DFT results

- MgCd$_5$S$_6$ [Cm, monoclinic]: DFT-PBEsol unit-cell volume (Z = 2) 583.6 Å³
- SrPtSb [P-6m2]: DFT-r2SCAN unit cell volume 81.03 Å³, number of formula units Z 1
- Sr2CdWO6 [P21/c]: DFT-HSE06 cell volume V 272.8 Å³, number of atoms in the cell 20
- YInTe$_2$Cl$_2$ [Pc, monoclinic]: PET-OMat-S+D3(BJ) (machine-learned potential) unit cell volume 398.2 Å³, number of atoms in the cell 12
- LaNiB$_2$ [Amm2, orthorhombic]: PET-OMat-S (machine-learned potential) volume of the unit cell (8 atoms) 122.9 Å³
- Ti$_2$PdIn [P4/mmm, tetragonal]: DFT-PBEsol unit cell volume (Z = 1) 66.20 Å³
- Ba$_{10}$CaLa [I4/mmm, tetragonal]: r2SCAN+SOC unit-cell volume 1436 Å³, number of atoms in the cell 24, volume per atom 59.83 Å³
- Al$_3$P$_2$As [P3m1, trigonal]: DFT-PBE unit cell volume 130.7 Å³, number of atoms in the cell 6, volume per atom 21.78 Å³
- Cu$_2$CdSiSTe$_2$Se [Cm, monoclinic]: DFT-PBEsol volume of the conventional unit cell 377.3 Å³, number of formula units Z 2
- Ba$_8$Bi$_4$O$_3$ [C2, monoclinic]: r2SCAN+rVV10 cell volume 1108 Å³, number of atoms in the cell 30, volume per atom 36.93 Å³
- Mg$_5$S$_3$SeTe [Imm2, orthorhombic]: PET-MAD-S 1.6 (machine-learned potential) volume of the unit cell 507.1 Å³, number of atoms in the cell 20, volume per atom 25.35 Å³
- MgZnCl$_4$ [Cmmm, orthorhombic]: PBE+D3 cell volume 262.2 Å³, number of formula units Z 2, volume per atom 21.85 Å³